tetragonal Ti2RuGa2 [P4/mbm] / DFT-r2SCAN / mean Bader effective charge Q_B of Ti: 1.35 e / mean Bader effective charge Q_B of Ru: -0.99 e / mean Bader effective charge Q_B of Ga: -0.86 e
Al(111) (Fm-3m)/Cr(111) (Im-3m) interface, fit 4 / r2SCAN+rVV10 / work of separation W_sep: 3.62 J m-2 / d_min (film–substrate): 2.50 Å / contact potential difference: 0.312 eV